Calculated properties

Mo3WTi2C6 (molybdenum tungsten titanium carbide) (P-3m1) | r2SCAN+SOC | volume 10 Å³ per atom